Compound	Symmetry	Functional	Result
CoRh6Pt	P4/mmm	r2SCAN	N(EF) including spin-orbit coupling 1.08 per eV per atom; cohesive energy including spin-orbit coupling 5.17 eV per atom
Zr5Te8	C2/m	r2SCAN+rVV10	N(EF) including spin-orbit coupling 0.44 per eV per atom
Hf4SiN3	P6_3/mmc	r2SCAN	N(EF) including spin-orbit coupling 0.34 per eV per atom; cohesive energy including spin-orbit coupling 6.91 eV per atom
Nb3RhIr2	P4/mmm	r2SCAN	N(EF) including spin-orbit coupling 0.79 per eV per atom; cohesive energy including spin-orbit coupling 6.72 eV per atom
YPu3Te4	Cmmm	r2SCAN+rVV10	N(EF) including spin-orbit coupling 0.96 per eV per atom
CaY2CSb	P4/mmm	r2SCAN	N(EF) including spin-orbit coupling 0.39 per eV per atom
Sr2Cu4BiSb3	P-4m2	r2SCAN	N(EF) including spin-orbit coupling 0.31 per eV per atom
LaRhIrSnP	P4/nmm	r2SCAN	N(EF) including spin-orbit coupling 0.36 per eV per atom